Ga₂Al₂GeO₈ in C2/m, evaluated at temperature T = 300 K by r2SCAN => cubic forces at classical thermal displacements percent of harmonic 13, four phonon percent of heat carrying phonons scattering 5, tunnelling percent of conductivity 3
ScNiCuSi2 in I-4m2, (001) surface, ending in half a plane of Sc over Si by r2SCAN => outer atoms move out from slab middle (Sc) -0.43 Å
Ti₂AlSn in I4̄m2 by r2SCAN => lowest optical phonon at the zone centre (negative if imaginary) 146.2 cm⁻¹, resistivity from phonons at 300 K (in the basal plane) 26.33 μΩ cm, resistivity from phonons at 300 K (along c) 26.66 μΩ cm, electron-phonon coupling constant λ 0.295, electrons' mean free path at 300 K 5.972 nm
olivine-type Li₂ZnI₄ by r2SCAN+rVV10 => rms displacement along one axis at 0 K (Li) 0.119 Å, rms displacement along one axis at 0 K (Zn) 0.053 Å, rms displacement along one axis at 0 K (I) 0.048 Å